Computed values

We ran r2SCAN+D4 on Zr(CN$_2$)$_2$ (Pbcn) and found that its static dielectric constant is 13.9. When a two-dimensional (2D) nanosheet of InScSTe$_2$ (-2% equibiaxial in-plane strain) is calculated with PET-OMat-S (machine-learned potential), the lowest optical phonon at the zone centre (negative if imaginary) is 26.51 cm⁻¹. We ran r2SCAN on ScNiSi2 (Cmcm) and found that its magnetic moment is 0.00 μB per atom. When Ca$_2$NI (R$\bar{3}$m) is calculated with HSE06, the calculated least direct gap is 3.46 eV. We ran r2SCAN+rVV10 on TlBi(IO3)4 (P21212) and found that its lowest optical vibration at Γ is 30 cm⁻¹, its highest vibration at Γ, with the longitudinal shift is 798 cm⁻¹ and its least principal static permittivity is 14.50. We ran PBE on L12 Ni$_3$Ge (at 8 GPa) and found that its calculated band gap is 0.00 eV. We ran rev-vdW-DF2 on Zn$_2$AsPSe$_6$ (P31m) and found that its density is 5.02 g/cm³ and its energy above competing phases is 94 meV/atom. When Si(OH)$_2$F$_2$ (P2$_1$/c) is calculated with the Bethe-Salpeter equation (on r2SCAN's bands, from G0W0's gap), the calculated photon energy of the first bright exciton (counted from G0W0's gap) is 10.23 eV.